Within r2SCAN, La2CrC2 in P4_2/mnm, No. 136 is found to have a mean Bader charge (La) of 1.18 e, a mean Bader charge (Cr) of 0.94 e and a mean Bader charge (C) of -1.65 e.

Within r2SCAN, Na2MoF8 in P1 is found to have a mean Bader charge (Na) of 0.92 e, a mean Bader charge (Mo) of 3.23 e and a mean Bader charge (F) of -0.63 e.

Within r2SCAN, YMgCu2Ga2 in P-3m1, No. 164 is found to have a mean Bader charge (Y) of 1.69 e, a mean Bader charge (Mg) of 1.59 e, a mean Bader charge (Cu) of -0.88 e and a mean Bader charge (Ga) of -0.76 e.

Within r²SCAN+rVV10, Cs2SrH4 in I4/mmm, No. 139 is found to have a mean Bader charge (Cs) of 0.77 e, a mean Bader charge (Sr) of 1.51 e and a mean Bader charge (H) of -0.76 e.

Within r2SCAN, Ca2Ir2O7 in Fd-3m is found to have a mean Bader charge (Ca) of 1.60 e, a mean Bader charge (Ir) of 2.10 e and a mean Bader charge (O) of -1.06 e.

C14H14CuN4O6 in P-1, No. 2 was studied in r²SCAN+rVV10, where its mean Bader charge (Cu) equals 1.29 e, its mean Bader charge (C) equals 0.72 e, its mean Bader charge (O) equals -1.19 e, its mean Bader charge (N) equals -1.30 e and its mean Bader charge (H) equals 0.07 e.

Within r²SCAN+rVV10, C9H6O in P2_12_12_1, No. 19 is found to have a mean Bader charge (C) of 0.06 e and a mean Bader charge (O) of -1.19 e.

Within r²SCAN+rVV10, Cs2RbOCl in Cmcm is found to have a mean Bader charge (Cs) of 0.77 e, a mean Bader charge (Rb) of 0.80 e, a mean Bader charge (O) of -1.48 e and a mean Bader charge (Cl) of -0.85 e.

Within r²SCAN+rVV10, SrGdAuSe3 in Cmcm is found to have a mean Bader charge (Sr) of 1.53 e, a mean Bader charge (Gd) of 1.85 e, a mean Bader charge (Au) of -0.27 e and a mean Bader charge (Se) of -1.04 e.

Within r²SCAN+U, K2LaPuO4 in P2/m, No. 10 is found to have a mean Bader charge (K) of 0.81 e, a mean Bader charge (La) of 2.03 e, a mean Bader charge (Pu) of 2.01 e and a mean Bader charge (O) of -1.41 e.

Within r²SCAN+rVV10, Cs2EuSnCl6 in Fm-3m, No. 225 is found to have a mean Bader charge (Cs) of 0.90 e, a mean Bader charge (Eu) of 1.57 e, a mean Bader charge (Sn) of 1.35 e and a mean Bader charge (Cl) of -0.79 e.

Within r²SCAN+rVV10, C21H34O4SSi in P1 is found to have a mean Bader charge (H) of 0.04 e, a mean Bader charge (Si) of 3.01 e, a mean Bader charge (C) of -0.08 e, a mean Bader charge (O) of -1.33 e and a mean Bader charge (S) of 2.58 e.

Ba3Pd4Bi2 in C2/m, No. 12 was studied in r²SCAN+rVV10, where its mean Bader charge (Ba) equals 1.24 e, its mean Bader charge (Pd) equals -0.69 e and its mean Bader charge (Bi) equals -0.48 e.

Ag5Au4Sb in P-1 was studied in r2SCAN, where its mean Bader charge (Ag) equals 0.16 e, its mean Bader charge (Au) equals -0.30 e and its mean Bader charge (Sb) equals 0.40 e.

Within r2SCAN, MnNbRhSe4 in Cm is found to have a mean Bader charge (Mn) of 1.13 e, a mean Bader charge (Rh) of 0.03 e, a mean Bader charge (Nb) of 1.60 e and a mean Bader charge (Se) of -0.69 e.

Within r2SCAN, ZrRuRhIn in F-43m, No. 216 is found to have a mean Bader charge (Zr) of 1.66 e, a mean Bader charge (Ru) of -0.98 e, a mean Bader charge (Rh) of -1.07 e and a mean Bader charge (In) of 0.38 e.

Within r²SCAN+rVV10, LaBiS3 in P2_1/m, No. 11 is found to have a mean Bader charge (La) of 1.92 e, a mean Bader charge (Bi) of 1.39 e and a mean Bader charge (S) of -1.10 e.

Within r²SCAN+rVV10, arsenic(III) sulfide in R-3m, No. 166 is found to have a mean Bader charge (As) of 0.89 e and a mean Bader charge (S) of -0.59 e.

TlIF6 in R-3m, No. 166 was studied in r2SCAN, where its mean Bader charge (Tl) equals 0.95 e, its mean Bader charge (I) equals 3.10 e and its mean Bader charge (F) equals -0.67 e.

Within r2SCAN, Sc5In3 in P6_3/mcm, No. 193 is found to have a mean Bader charge (Sc) of 1.30 e and a mean Bader charge (In) of -2.17 e.

MgV8(PO4)12 in P1, No. 1 was studied in r²SCAN+U, where its mean Bader charge (Mg) equals 1.77 e, its mean Bader charge (V) equals 2.39 e, its mean Bader charge (P) equals 3.91 e and its mean Bader charge (O) equals -1.41 e.

Within r2SCAN, Li2ZrTeO6 in R3, No. 146 is found to have a mean Bader charge (Li) of 0.90 e, a mean Bader charge (Zr) of 2.72 e, a mean Bader charge (Te) of 3.51 e and a mean Bader charge (O) of -1.34 e.

Within r²SCAN+rVV10, Sr2RhSi in R3m, No. 160 is found to have a mean Bader charge (Sr) of 0.91 e, a mean Bader charge (Rh) of -1.58 e and a mean Bader charge (Si) of -0.25 e.

Mg5Au4In in P4/mmm, No. 123 was studied in r2SCAN, where its mean Bader charge (Mg) equals 1.60 e, its mean Bader charge (Au) equals -1.73 e and its mean Bader charge (In) equals -1.08 e.